Computed values

Within r²SCAN, NaCa2NpO6 (R3, No. 146) is found to have a distance to the next conduction band of 0.96 eV, a hole mass of 8.5 m_e, a hole density of states mass of 20 m_e, an effective density of valence states at 300 K of 2.2e+21 per cm³ and a distance to the next valence band of 0.01 eV. Within r²SCAN, Na2UO3(TeO3) (R3, No. 146) is found to have a distance to the next conduction band of 0.49 eV, a hole mass of 3.1 m_e, a hole density of states mass of 3.1 m_e, an effective density of valence states at 300 K of 1.4e+20 per cm³ and a distance to the next valence band of 1.53 eV.